When Sn3Se2I2 (C2/m) is calculated with r2SCAN+rVV10, the energy separation ΔE to the next valence band is 0.91 eV. We ran r2SCAN+rVV10 on FrHg3Cl7 (C2/m) and found that its energy separation ΔE to the next valence band is 0.00 eV. When NaSn2F5 (P42/nbc) is calculated with r2SCAN, the energy separation ΔE to the next valence band is 0.00 eV. When C14H14BrNO (P-1) is calculated with r2SCAN+rVV10, the energy separation ΔE to the next valence band is 0.10 eV. We ran r2SCAN on ScAl2B28 (P1) and found that its energy separation ΔE to the next valence band is 0.77 eV. When LiTlCa2Cl6 (R3) is calculated with r2SCAN+rVV10, the energy separation ΔE to the next valence band is 0.78 eV. When YAg(CO3)2 (C2/c) is calculated with r2SCAN, the energy separation ΔE to the next valence band is 0.00 eV. When Cd3(TeO3)2Br2 (C2/m) is calculated with r2SCAN+rVV10, the energy separation ΔE to the next valence band is 0.24 eV. When K3Pr2PmO6 (C2/m) is calculated with r2SCAN, the energy separation ΔE to the next valence band is 0.00 eV. When C10H13N3O6 (P1) is calculated with r2SCAN+rVV10, the energy separation ΔE to the next valence band is 0.09 eV. When C28H16Cd2N4O8 (P-1) is calculated with r2SCAN+rVV10, the energy separation ΔE to the next valence band is 0.33 eV. When NaAcTi2O6 (Imm2) is calculated with r2SCAN, the energy separation ΔE to the next valence band is 0.00 eV. When silver indium telluride (Pna21) is calculated with r2SCAN+rVV10, the energy separation ΔE to the next valence band is 0.01 eV. We ran r2SCAN+rVV10 on YSe3 (C2) and found that its energy separation ΔE to the next valence band is 0.29 eV. When Cs2NaInBi2 (Ibam) is calculated with r2SCAN+rVV10, the energy separation ΔE to the next valence band is 0.06 eV. We ran r2SCAN+rVV10 on Sr2HgAs2 (Cmc21) and found that its energy separation ΔE to the next valence band is 0.12 eV.